DFT results

GeSi15 in P1
functional: HSE06 with spin-orbit coupling where it matters, averaged at 300 K, over all directions
mean hole mass in HSE06: 0.36 mₑ

potassium auride in Fm3̄m, cubic
functional: HSE06 with spin-orbit coupling where it matters, averaged at 300 K
mean hole mass in HSE06: 2.01 mₑ